Calculated properties

Formula & Space group & Case & Theory & Remark & Result \\
\hline
tungstenite (tungsten(IV) sulfide) & P6$_3$/mmc, no. 194 & S vacancy (V$_{S}$) & HSE06 & - & trap level E$_t$ − E$_v$ (-1/0) 1.18 eV; trap depth E$_c$ − E$_t$ (-1/0) 0.41 eV \\
rhombohedral K$_2$RhTe$_3$O$_{12}$ & R$\bar{3}$m, no. 166 & - & r²SCAN shifted to the HSE06 gap & - & calculated absorption onset relative to the band gap 0.17 eV; direct absorption onset at α = 10 μm⁻¹ 1.88 eV; ideal solar cell efficiency for a 0.5 μm thick absorber with direct absorption only 20.2 % \\
RbYMnTe3 & Cmcm & - & r²SCAN+rVV10 & - & crystal elongation from the Wulff construction 1.07; flatness of the crystal's equilibrium form 1.66; area fraction of the dominant facet family in the Wulff shape 35 %; surface energy weighted by Wulff facet area fractions 0.42 J/m2; formation energy of a 5 nm nanoparticle -1.188 eV/atom; degree of sphericity of the equilibrium crystal habit 0.87 \\
triclinic Ba$_2$BiIrO$_6$(100) & P$\bar{1}$, no. 2 & a half-occupied layer of Bi termination above O, from the bulk band edges & HSE06 & - & surface electron affinity 2.48 eV \\
zircon-type ScAsO4 & I41/amd & Si on As's site & r²SCAN with HSE06 band edges & further charges may be stable & ZPL (e⁻ capture at q = 0) 4.59 eV; relaxation energy E$_{rel}$ (electron capture, initial charge 0) 1.18 eV; average phonon energy for electron capture in charge state 0 66 meV; lower bound to the Huang-Rhys S factor for electron capture at a centre in charge state 0 17.9; classical electron capture barrier ΔE$_b$ (initial charge 0) 2.45 eV; PL peak position for radiative electron capture by the 0 charge state 3.41 eV \\
orthorhombic germanous oxide & Pca2$_1$, no. 29 & Al-on-Ge substitution (Al$_{Ge}$), in the growth that favours it most & r²SCAN+rVV10 with HSE06 band edges & - & formation energy (charge +1, Fermi level at VBM) 1.98 eV; formation energy (charge 0, Fermi level at VBM) 2.68 eV; formation energy (charge -1, Fermi level at VBM) 4.12 eV \\
Ca2ZnN2 & I4/mmm & C on N's site & r²SCAN with HSE06 band edges & - & ZPL (h⁺ capture at q = -1) 1.00 eV; Franck-Condon shift d$_{FC}$ for capture of a hole by a center of charge -1 0.35 eV; ⟨ħω⟩ (h⁺ capture, initial q = -1) 49 meV; lower bound to the Huang-Rhys S factor for hole capture at a centre in charge state -1 7.2; classical barrier height E$_b$ for nonradiative h⁺ capture at q = -1 0.30 eV; peak photon energy emitted if hole capture by the -1 charge state is radiative 0.65 eV \\
glassy Co$_{69}$P$_{20}$Mo$_6$B$_5$ & - & - & r²SCAN & a learned potential made the glass & harmonic specific heat at 100 K 0.222 kJ/(kg K); harmonic specific heat at 150 K 0.312 kJ/(kg K); harmonic specific heat at 200 K 0.364 kJ/(kg K); harmonic specific heat at 250 K 0.395 kJ/(kg K); harmonic specific heat at room temperature 0.415 kJ/(kg K); harmonic specific heat at 400 K 0.437 kJ/(kg K) \\